formula; symmetry; theory; remark; result
In4Sc3Lu; I4/mmm; DFT-PBEsol; -; "unit-cell volume 354.6 Å³; number of formula units Z 2"
Ba3HfZr2As6; C2/m; r2SCAN+SOC; -; unit-cell volume (24 atoms) 644.8 Å³
AlCuMo; P4/nmm; DFT (r2SCAN); -; "unit-cell volume 84.15 Å³; number of formula units Z 2"
BaPb3S4; P4/mmm; hybrid DFT (HSE06); -; "unit-cell volume 225.6 Å³; number of atoms in the cell 8"
MoCs4S4; P-43m; AM05; -; "unit-cell volume (9 atoms) 342.6 Å³; volume per atom 38.07 Å³"
ScGa2AlN4; I-4; DFT-PBEsol; -; unit-cell volume (16 atoms) 189.1 Å³
rocksalt zirconium mononitride; -; AM05; -; "unit-cell volume 94.76 Å³; number of formula units Z 4; volume per atom 11.84 Å³"
Pt2Ga3; P-3m1; PET-OMAD-S (machine-learned potential); -; "unit-cell volume 81.35 Å³; number of formula units Z 1"
Zr16Mn3CoCa12O48; P1; DFT (r2SCAN); -; "unit-cell volume (80 atoms) 1060 Å³; volume per atom 13.25 Å³"
Mn7Zr6; R-3m; MACE-MPA-0 (machine-learned potential); -; unit-cell volume (hexagonal axes, Z = 3) 640.3 Å³
K2NaInAs2; Ibam; r2SCAN+rVV10; -; "unit-cell volume 688.8 Å³; number of formula units Z 4"
AuV2S4; Imm2; DFT (r2SCAN); -; unit-cell volume (14 atoms) 265.8 Å³
ScInO3; R-3; MACE-MPA-0 (machine-learned potential); -; "unit-cell volume (hexagonal axes) 379.0 Å³; number of formula units Z 6"
SnLi2Ni5; I4/mmm; SevenNet-0 (machine-learned potential); doubtful: it relaxed to a cell whose proportions differ from the given one's by over 8%; "unit-cell volume (Z = 2) 191.0 Å³; volume per atom 11.93 Å³"
MgSrBa; Pnma; DFT (r2SCAN); -; unit-cell volume (12 atoms) 561.2 Å³
AgZn2Au; P4/mmm; DFT (LDA); -; unit-cell volume (4 atoms) 58.67 Å³
TaV3Ir2Co4; Pmn21; DFT (r2SCAN); -; "unit-cell volume 250.3 Å³; number of atoms in the cell 20"
HgSiN2; Pna21; DFT (r2SCAN); -; "unit-cell volume 195.7 Å³; number of atoms in the cell 16"
Ga3Au; Fm-3m; PET-OMAD-S (machine-learned potential); -; "unit-cell volume 278.3 Å³; number of atoms in the cell 16"
Ca2Mg2Se3S; Amm2; DFT (r2SCAN); -; "unit-cell volume 396.9 Å³; number of formula units Z 2"
Cu2Se; Pn-3m; MACE-MPA-0+D3(BJ) (machine-learned potential); -; "unit-cell volume 136.7 Å³; number of atoms in the cell 6"
MgCu3; P63/mmc; DFT (r2SCAN); -; "unit-cell volume 103.8 Å³; number of atoms in the cell 8; volume per atom 12.98 Å³"
Cd2PbSn5Se2Te6; Fmmm; DFT-PBEsol; -; "unit-cell volume (Z = 4) 1851 Å³; volume per atom 28.92 Å³"
rocksalt strontia; -; DFT (LDA); -; "unit-cell volume (Z = 4) 130.8 Å³; volume per atom 16.35 Å³"
Ba9Y2Si6O24; R-3; r2SCAN+rVV10; -; "unit-cell volume (hexagonal axes) 1910 Å³; number of atoms in the cell 123"
TiTaHf2O8; P-4m2; MACE-MPA-0 (machine-learned potential); -; unit-cell volume (Z = 1) 130.5 Å³
PtPaSi; P3m1; DFT (r2SCAN); -; unit-cell volume (Z = 1) 58.56 Å³
AlGaNi; F-43m; HISS; -; "unit-cell volume 176.3 Å³; number of atoms in the cell 12"
Al2Hg3C; P63/mmc; DFT (r2SCAN); -; unit-cell volume (12 atoms) 202.2 Å³
Mn3Li2S4; Pban; r2SCAN+rVV10; -; "unit-cell volume 359.5 Å³; number of atoms in the cell 18"
PdCo2PtGe2; P-6m2; PET-OMat-S (machine-learned potential); -; "unit-cell volume 83.22 Å³; number of formula units Z 1"
BiTi2SbAs2; Cm; DFT-PBEsol; -; "unit-cell volume 231.7 Å³; number of atoms in the cell 12"